Calculated properties

With DFT-r2SCAN, we obtain for Ti4GaC2Sb (P-6m2) an electrons per atom (filled shells, C 2p) of 3.4, a band centre from the Fermi level (filled shells, C 2p) of -3.62 eV, an electrons per atom (filled shells, Sb 5s) of 1.6, a band centre from the Fermi level (filled shells, Sb 5s) of -10.37 eV and an electrons per atom (filled shells, Sb 5p) of 3.5.

Calculations on SrLaBiZrO6 (R3) with DFT-HSE06 yield a lattice constant a of 6.048 Å, a lattice constant c of 15.14 Å, a density of 6.467 g/cm³ and a mean distance to the nearest neighbour of 2.178 Å.

With DFT-r2SCAN, we obtain for BaO7P2Pb (Pnma) an electrons per atom (filled shells, Ba 5p) of 5.9, a band centre from the valence band top (filled shells, Ba 5p) of -9.71 eV, an electrons per atom (filled shells, Pb 6s) of 1.9, a band centre from the valence band top (filled shells, Pb 6s) of -4.74 eV, an electrons per atom (filled shells, Pb 6p) of 0.8 and a band centre from the valence band top (filled shells, Pb 6p) of -3.07 eV.

With DFT-r2SCAN, we obtain for Mn3In2Cl8 (C2/m) a formation energy of -1.4 eV/atom.